* NaZr3Nb9C3N6S6 in #157: a learned potential, on a structure that the potential relaxed and DFT didn't V_MLIP (MLIP-relaxed geometry, not DFT-relaxed) 14.24 Å^3/atom, MLFF formation energy E_form of the MLFF-optimised structure without DFT re-optimisation -1.282 eV per atom, energy relative to competing phases from a machine-learning potential, on a geometry optimized with the potential but not with DFT 59 meV atom⁻¹
* Pd3TeO6 in #12: a learned potential, on a structure that the potential relaxed and DFT didn't V_MLIP (MLIP-relaxed geometry, not DFT-relaxed) 12.30 Å^3/atom, MLFF formation energy E_form of the MLFF-optimised structure without DFT re-optimisation -0.737 eV per atom, energy relative to competing phases from a machine-learning potential, on a geometry optimized with the potential but not with DFT 15 meV atom⁻¹
* BaSc5Au6Ge6 in P31m: a learned potential, on a structure that the potential relaxed and DFT didn't V_MLIP (MLIP-relaxed geometry, not DFT-relaxed) 19.42 Å^3/atom, MLFF formation energy E_form of the MLFF-optimised structure without DFT re-optimisation -0.658 eV per atom, energy relative to competing phases from a machine-learning potential, on a geometry optimized with the potential but not with DFT 90 meV atom⁻¹
* Ag2Ru2O7 in #227: a learned potential, on a structure that the potential relaxed and DFT didn't V_MLIP (MLIP-relaxed geometry, not DFT-relaxed) 11.40 Å^3/atom, MLFF formation energy E_form of the MLFF-optimised structure without DFT re-optimisation -0.571 eV per atom, energy relative to competing phases from a machine-learning potential, on a geometry optimized with the potential but not with DFT 49 meV atom⁻¹